Computed values

FHOZn in #62, strained +3% in shear between [100] and [010]
functional: PET-OMat-S (machine-learned potential)
remark: without LO-TO splitting
highest zone-center phonon frequency: 3531 cm-1

C10H4F3NO2S in P21/c, at 2 GPa
functional: rVV10
remark: doubtful
hole mass (harmonic mean over directions): 4.534 m_e

O4PbSi in #65
functional: LDA
formation energy: -1.92 eV/atom

Mg2O6SnZr in #146, valence-band holes
functional: r2SCAN+SOC
remark: The holes are so heavy that they may hop rather than move in bands, which the calculation assumes
Seebeck coefficient at 300 K (doping 1e+18 per cm³): 825 μV/K
Seebeck coefficient at 300 K (doping 1e+19 per cm³): 626 μV/K
Seebeck coefficient at 300 K (doping 1e+20 per cm³): 428 μV/K
Seebeck coefficient at 300 K (doping 1e+21 per cm³): 234 μV/K